Formula & Symmetry & Method & Result \\
\hline
YPd2 & Fd-3m & PET-OMat-S (machine-learned potential) & volume of the unit cell (Z = 8) 455.9 Å³; volume per atom 19.00 Å³ \\
CaCuAs & P$\bar{6}$m2, #187 & DFT-LDA & volume of the unit cell 57.14 Å³; number of formula units Z 1; volume per atom 19.05 Å³ \\
MoCoSi & F$\bar{4}$3m, #216 & PET-OMat-S (machine-learned potential) & conventional cell volume 170.6 Å³; number of formula units Z 4 \\
Lu$_{2}$SiO$_{4}$(O$_{2}$) & C2/c, #15 & r2SCAN meta-GGA & cell volume V (Z = 8) 874.1 Å³ \\